DFT results

Sn6H18F2N2Pd (space group C2/m), at 3 GPa by hybrid DFT (HSE06) → theoretical smallest direct gap 3.143 eV
CsICl6 (space group R-3m) by r²SCAN+D3(BJ)-ATM → lowest optical phonon at the zone centre (negative if imaginary) -32.13 cm⁻¹, mean electronic relative permittivity 3.732, long-wavelength refractive index (mean over directions) 1.932, birefringence (extraordinary less ordinary index) 0.121
Ag14Mg2Te9 (space group P-1), Mg vacancy by r²SCAN+rVV10 with HSE06 band edges → transition level above valence band (0/-1) 0.01 eV, transition level below conduction band (0/-1) 0.64 eV, transition level above valence band (-1/-2) 0.04 eV, transition level below conduction band (-1/-2) 0.61 eV
Ta6V2Pd (space group Immm) by DFT (r2SCAN) → density of states within about 0.4 eV of the Fermi level 0.948 states/eV per atom, energy of mixing from Ta8Pd and V8Pd in the I4/mmm structure 22.50 meV/atom